DFT results

At the r2SCAN level, Zr substituting for La in LaNiO6At (space group P312) (1 in 6) shows an a of 5.290 Å, a c-axis length of 5.024 Å, a ⟨d⟩ from the doped site to its 6 NNs of 2.158 Å and a relative change in volume per atom of -3.462 %.
According to SG4, In5Ga2As7 (space group R3m) has an E_form of -0.2 eV atom⁻¹.